Calculated properties

When Sr2ZnAs2 (#187) is calculated with r2SCAN+rVV10, the Drude plasma energy ħΩ_p is 0.80 eV, the r.m.s. Fermi speed is 2.43 ×10⁵ m/s, the bulk resistivity × electron mean free path is 281 ×10⁻¹⁶ Ω m², the plasma frequency along the direction where it is lowest is 0.25 eV, the largest intraband plasma frequency is 0.96 eV and the best-axis ρλ is 215 ×10⁻¹⁶ Ω m².
We ran DFT-r2SCAN on La2Rh4CuP3 (#115) and found that its Drude plasma energy ħΩ_p is 3.05 eV, its r.m.s. Fermi speed is 3.83 ×10⁵ m/s, its bulk resistivity × electron mean free path is 21.7 ×10⁻¹⁶ Ω m², its plasma frequency along the direction where it is lowest is 1.98 eV, its largest intraband plasma frequency is 3.46 eV and its best-axis ρλ is 16.6 ×10⁻¹⁶ Ω m².
When RuCuAl (#65) is calculated with DFT-r2SCAN, the Drude plasma energy ħΩ_p is 4.51 eV, the r.m.s. Fermi speed is 4.89 ×10⁵ m/s, the bulk resistivity × electron mean free path is 13.2 ×10⁻¹⁶ Ω m², the plasma frequency along the direction where it is lowest is 3.23 eV, the largest intraband plasma frequency is 5.85 eV and the best-axis ρλ is 9.40 ×10⁻¹⁶ Ω m².
When MgPt4P6 (#15) is calculated with DFT-r2SCAN, the Drude plasma energy ħΩ_p is 1.12 eV, the r.m.s. Fermi speed is 3.12 ×10⁵ m/s, the bulk resistivity × electron mean free path is 126 ×10⁻¹⁶ Ω m², the plasma frequency along the direction where it is lowest is 0.90 eV, the largest intraband plasma frequency is 1.22 eV and the best-axis ρλ is 107 ×10⁻¹⁶ Ω m².